Calculated properties

Q: What does DFT (r2SCAN) give for TiO(SO₄) (titanium oxysulfate) in Pnma, No. 62 (remark: has imaginary modes; without LO-TO splitting)?
A: The top zone-centre optical mode is 1266 cm⁻¹.

Task: estimate the r2SCAN+D3(BJ)-ATM result for Cs₃Li₃P₂ in R3̄m, No. 166 (remark: without LO-TO splitting).
Answer: top zone-centre optical mode 538 cm⁻¹

Q: What does DFT (r2SCAN) give for Ba2SrRhO6 in Fm-3m (remark: has imaginary modes; without LO-TO splitting)?
A: The top zone-centre optical mode is 743 cm⁻¹.

Q: What does DFT-PBEsol give for C₄MoNbW₂ in Cmm2, No. 35 (remark: without LO-TO splitting)?
A: The top zone-centre optical mode is 665 cm⁻¹.